DFT results

Crystal	Space group	System	Method	Remark	Result	measured
RhPSe	No. 198	mobile holes (h⁺)	r2SCAN with spin–orbit coupling	The undoped crystal's own electrons and holes change the coefficient by 10 μV/K or more up to 10¹⁸ per cm³ at 900 K, and the second set's often at heavier doping and lower temperature too. Those values hang on the gap, and on giving electrons and holes the same relaxation time. r2SCAN usually makes a gap too narrow. HSE06 gives these bands a gap of 1.79 eV	Seebeck coefficient at 900 K (doping 1e+18 per cm³) 714 μV/K; Seebeck coefficient at 900 K (doping 1e+19 per cm³) 537 μV/K; Seebeck coefficient at 900 K (doping 1e+20 per cm³) 340 μV/K; Seebeck coefficient at 900 K (doping 1e+21 per cm³) 160 μV/K	-
CaPdSn₂	No. 63	-	r2SCAN	-	elastic constant (C11) 123 GPa; elastic constant (C12) 39.6 GPa; elastic constant (C13) 71.6 GPa; elastic constant (C22) 88.8 GPa; elastic constant (C23) 36.3 GPa; elastic constant (C33) 95.9 GPa	-
AgPdTeO₆	No. 163	-	r2SCAN	-	field gradient Vzz (Ag) -0.94 ×10²¹ V/m²; field gradient's asymmetry (Ag) 0.00; field gradient Vzz (Te) 6.47 ×10²¹ V/m²; field gradient's asymmetry (Te) 0.00; field gradient Vzz (O) -14.8 ×10²¹ V/m²; field gradient's asymmetry (O) 0.19	-
CaCuTeF	No. 129	-	r2SCAN	-	volume 18.8 Å³/atom	-
zircon-type hafnium(IV) silicate	-	V_O-P_Si associate	r2SCAN	-	transition level above valence band (+3/+1) 1.43 eV; transition level above valence band (+1/-1) 4.89 eV; transition level above valence band (-1/-3) 4.95 eV	-
Ca₂YMg₃	No. 123	-	PBEsol	-	lowest optical phonon at the zone centre (negative if imaginary) 89.80 cm⁻¹; resistivity from phonons at 300 K (in the basal plane) 29.92 μΩ cm; resistivity from phonons at 300 K (along c) 34.90 μΩ cm; electron-phonon coupling constant λ 0.365; electrons' mean free path at 300 K 5.338 nm	-
Ni₃Cu₅	No. 99	uniaxial strain ∥ [110]: +2%, transverse dimensions constant	r2SCAN	-	density of states within about 0.2 eV of the Fermi level 0.860 states/eV per atom; energy relative to the unstrained cell 3.668 meV/atom; uniaxial stress, positive in tension 5.446 GPa	-
La₈Zn₂Al	No. 12	-	r2SCAN	-	energy of formation -0.18 eV/atom	-
Ba₃NP	No. 194	-	PET-OMAD-S+D3(BJ) (machine-learned potential)	-	lowest optical phonon at the zone centre (negative if imaginary) -39.85 cm⁻¹	-
Y₃AuGa₃Ge₂	No. 189	-	r2SCAN	-	colour CIELAB (L*) 78; colour CIELAB (a*) 1; colour CIELAB (b*) -5; colour CIELAB (C*) 5	-
NdRh₂Si₂	No. 139	-	r2SCAN	-	daylight through a 10 nm film 34 %; width of hyperbolic range 0.00 eV; mean interband ε2 from 800 to 2500 nm 32	-
La7BiSb2N2	I4/mmm	-	r2SCAN+rVV10	-	states at the Fermi level 0.84 per eV per atom	-
Ca₃PN(110)/trigonal SiO₂(011̄1) interface	-	-	r2SCAN+rVV10	-	work of separation 2.14 J/m²; shortest distance across 1.65 Å; interface dipole -2.39 eV	-
InSb₃S₆	No. 11	conduction electrons	HSE06 with spin–orbit coupling	-	highest power factor over relaxation time (with a coefficient of at least 100 microvolt per K, 600 K) 15 ×10¹⁰ W/(m K² s); highest power factor over relaxation time (with a coefficient of at least 100 microvolt per K, 900 K) 25 ×10¹⁰ W/(m K² s)	-
WSe₂(0001)/MoSe₂(0001) heterointerface, coincidence cell 2	-	-	r2SCAN+rVV10 with HSE06 band edges	-	valence offset (film less substrate) 0.235 eV; conduction offset (film less substrate) 0.249 eV	the interface of WSe2 with MoSe2: valence band offset = 0.3 eV (in size, atomically thin van der Waals heterostructure, submicrometer ARPES)
cubic ZnS(110)/SrTiO₃(110) heterointerface	-	-	r2SCAN+rVV10 with HSE06 band edges	-	valence offset (film less substrate) 1.97 eV; conduction offset (film less substrate) 2.04 eV	-
LiAlI4	I-4	-0.5% biaxial strain in the (100) plane	TM	doubtful: the cell may not be fully relaxed	volume 37.6 Å³/atom	-
KNdTe₂	No. 166	-	r2SCAN+rVV10 shifted to the HSE06 gap	-	refractive index at 589 nm (across c) 2.94; refractive index at 589 nm (along c) 2.60	-
Sr₂In₂Al	No. 12	-	r2SCAN	-	shear modulus 24.3 GPa; Young's modulus 59.9 GPa; Poisson ratio 0.23; density 4.65 g/cm³; hydrostatic bulk modulus 36.9 GPa; universal anisotropy index 0.34	-
NdCdTl	P63/mmc	-	r2SCAN	-	shear modulus 35.3 GPa; Young's modulus 88.3 GPa; Poisson ratio 0.25; density 9.51 g/cm³; hydrostatic bulk modulus 56.5 GPa; universal anisotropy index 0.46	-
CaZn₂Sb₂	No. 164	Hᵢ, optimal growth conditions for forming the defect	r2SCAN+rVV10 with HSE06 band edges	further charges may be stable	formation energy with Fermi level in mid gap 1.45 eV	-
SrPd₂As₂	No. 139	-	r2SCAN	-	states at the Fermi level 0.29 per eV per atom	-
BaTiP₂O₈	No. 164	-	PBEsol	-	lowest optical phonon at the zone centre (negative if imaginary) -79.52 cm⁻¹; mean electronic relative permittivity 3.718; long-wavelength refractive index (mean over directions) 1.928; birefringence (extraordinary less ordinary index) -0.082	-
Ca₂Ir₂Si	No. 15	conduction electrons	HSE06 with spin–orbit coupling	-	highest power factor over relaxation time (300 K) 0.30 ×10¹⁰ W/(m K² s); highest power factor over relaxation time (600 K) 0.86 ×10¹⁰ W/(m K² s); highest power factor over relaxation time (900 K) 1.3 ×10¹⁰ W/(m K² s)	-